Calculated properties

DFT-r2SCAN run on BaSbO3 [Fm-3m] finished: ρ = 6.68 g/cm3, E_hull (compound itself excluded from the hull) = 70 meV per atom, cohesive energy = 4.82 eV per atom